Computed values

Task: estimate the r2SCAN result for a neutral Rh vacancy in LaRh3Si2 (Imma) (site 4c at 0.25 0.25 0.25, Rh-rich).
Answer: formation energy 2.44 eV

Q: What does r2SCAN give for v(Li)^{0} in Li6UO6 (R-3m) (lithium-rich environment)?
A: The formation energy is 4.63 eV.

Q: What does LDA give for Ga(B)^{0} (site 1 of 5) in Ga2B5P6Sb (R3m) (vs. pure elements, 42 atoms/cell) (remark: doubtful: it includes the strain energy of another functional's geometry)?
A: The formation energy is -0.52 eV.

Task: estimate the rVV10 result for a neutral Cd vacancy in TlCdF2Cl (P4mm) (30-atom cell, from the pure elements).
Answer: formation energy 3.90 eV

Task: estimate the PET-OMat-S (machine-learned potential) result for H(i)^{0} in Sn3Si5C2Ge6 (P1) (vs. pure elements, 32 atoms/cell).
Answer: formation energy -0.91 eV

Q: What does SevenNet-0 (machine-learned potential) give for Al(C)^{0} (site 1 of 3) in HfTi5AlC3 (R3m) (vs. pure elements, 40 atoms/cell)?
A: The formation energy is 4.53 eV.

Q: What does r²SCAN+U give for v(O)^{0} in La2NiMnO6 (P21/c) (oxygen-rich environment)?
A: The formation energy is 4.18 eV.

Q: What does LDA give for a neutral O vacancy (site 2 of 2) in Zr2O (P-31m) (27-atom cell, Zr-rich) (remark: doubtful: it includes the strain energy of another functional's geometry)?
A: The formation energy is -0.11 eV.

Q: What does r2SCAN give for v(Ba)^{0} in BaMg2As2O8 (R-3) (vs. pure elements, 52 atoms/cell)?
A: The formation energy is 11.90 eV.

Task: estimate the PET-OMat-S (machine-learned potential) result for a neutral Ge vacancy in La2AuGe (P21/m) (32-atom cell, from the pure elements).
Answer: formation energy 2.12 eV

Task: estimate the r2SCAN result for v(As)^{0} (site 1 of 4) in In5AlAs4Sb2 (P1) (vs. pure elements, 24 atoms/cell).
Answer: formation energy 2.46 eV

Task: estimate the LDA result for a neutral Li interstitial in hexagonal Ge2Bi2Te5 (P-3m1) (36-atom cell, from the pure elements) (remark: doubtful: it includes the strain energy of another functional's geometry).
Answer: formation energy -1.18 eV

Q: What does AM05 give for a neutral S interstitial in Tl2PbHfS4 (C2/c) (32-atom cell, from the pure elements) (remark: doubtful: it includes the strain energy of another functional's geometry)?
A: The formation energy is 1.00 eV.

Task: estimate the r2SCAN result for v(Ga)^{0} (next to 6 Ga, 1 In and 3 Zn) in Zn6InGa8 (R-3) (vs. pure elements, 30 atoms/cell).
Answer: formation energy 0.02 eV

Q: What does SOGGA give for v(Mg)^{0} in MgY2GeO6 (R-3) (vs. pure elements, 40 atoms/cell)?
A: The formation energy is 8.52 eV.

Task: estimate the PBEsol result for a neutral Sn-on-Ge antisite in Sn2Ge3SiN8 (R3m) (28-atom cell, from the pure elements).
Answer: formation energy 0.85 eV

Q: What does r2SCAN give for a neutral Pt vacancy in NiAs-type PtSn (P63/mmc) (Pt-rich)?
A: The formation energy is 1.46 eV.

Q: What does r2SCAN give for v(O)^{0} in LiBaSrOsO6 (F-43m) (oxygen-rich environment)?
A: The formation energy is 1.99 eV.

Task: estimate the optB88-vdW result for a neutral Nb vacancy (site 4 of 4) in Nb2AsP (Cm) (24-atom cell, from the pure elements) (remark: doubtful: it includes the strain energy of another functional's geometry).
Answer: formation energy 3.58 eV

Task: estimate the HSE06 result for v(As)^{0} (site 2 of 4) in Ga6NAs4Sb (Cm) (vs. pure elements, 36 atoms/cell) (remark: doubtful: it includes the strain energy of another functional's geometry).
Answer: formation energy 1.81 eV

Q: What does MACE-MPA-0 (machine-learned potential) give for v(Ca)^{0} (12-fold site) in Ca3Cu2Mn2As4 (P-3m1) (vs. pure elements, 33 atoms/cell)?
A: The formation energy is 3.23 eV.

Task: estimate the r2SCAN result for v(Au)^{0} (next to 8 Au, 3 Ti and 1 Zr) in ZrTiAu6 (C2/m) (vs. pure elements, 32 atoms/cell).
Answer: formation energy 1.15 eV

Task: estimate the r²SCAN+D3(BJ)-ATM result for a neutral V vacancy in Mg2V2O7 (C2/c) (44-atom cell, from the pure elements) (remark: doubtful: it includes the strain energy of another functional's geometry).
Answer: formation energy 12.59 eV

Task: estimate the SevenNet-l3i5 (machine-learned potential) result for v(Ge)^{0} (site 1 of 2) in Y8Ge5S (I-4) (vs. pure elements, 28 atoms/cell).
Answer: formation energy 2.36 eV